ruthenium monoboride (RuB) in P-6m2
functional: rVV10
cell volume: 20.75 Å³
number of formula units Z: 1

silver metaphosphate (AgPO<sub>3</sub>) in P4<sub>1</sub>22
functional: DFT-PBE
cell volume: 514.8 Å³
number of atoms in the cell: 20
volume per atom: 25.74 Å³

hexagonal lutetium oxide
functional: MACE-MPA-0 (machine-learned potential)
cell volume: 63.48 Å³
number of atoms in the cell: 5
volume per atom: 12.70 Å³

BaNbF7 in Pa-3
functional: DFT-PBEsol
cell volume (Z = 8): 965.5 Å³
volume per atom: 13.41 Å³

HgZnCd<sub>2</sub>SSe<sub>3</sub> in Cm
functional: Stillinger-Weber (force field)
cell volume: 412.0 Å³
number of atoms in the cell: 16
volume per atom: 25.75 Å³

Ca<sub>7</sub>Hf(BO<sub>3</sub>)<sub>6</sub> in R-3
functional: DFT-r2SCAN
cell volume (hexagonal axes): 1179 Å³
number of formula units Z: 3

Co2Rh3Ir4 in C2/m
functional: DFT-r2SCAN
cell volume (Z = 2): 243.2 Å³

Y<sub>2</sub>Ga<sub>2</sub>Ti<sub>2</sub>N in I4/mmm
functional: DFT-r2SCAN
cell volume (14 atoms): 310.2 Å³
volume per atom: 22.16 Å³

Ru3Sn7 in Im-3m
functional: DFT-PBEsol
cell volume: 815.2 Å³
number of formula units Z: 4

Ca3Y5P4 in R-3m
functional: DFT-r2SCAN
cell volume (hexagonal axes, Z = 3): 1066 Å³

SnGeTe2 in P4/mmm
functional: DFT-r2SCAN
cell volume (4 atoms): 118.1 Å³
volume per atom: 29.52 Å³

CuAgI<sub>2</sub> in P-4m2
functional: GFN1-xTB (tight binding)
cell volume: 130.6 Å³
number of atoms in the cell: 4